Computed values

Compound; Space group; Case; Theory; Mean surface energy γ [J/m²]; Mean direction-averaged surface stress (tensile positive) [N/m]
C15 Ir2La; -; (110) slab, Ir-terminated, with LaIr beneath and, on the other side, LaIr-terminated, with Ir beneath; r²SCAN; 1.96; 1.5
hexagonal Al9Co2Eu; P6/mmm, No. 191; (0001) slab, EuCo2Al3-terminated, with 6 Al beneath and, on the other side, terminated by 6 Al, with EuCo2Al3 beneath; r²SCAN; 1.55; 1.4